Computed values

C6H4ClNO2 [#1], at 4 gigapascals by r2SCAN+D3(BJ) -> lowest optical phonon at the zone centre (negative if imaginary) 95.91 cm⁻¹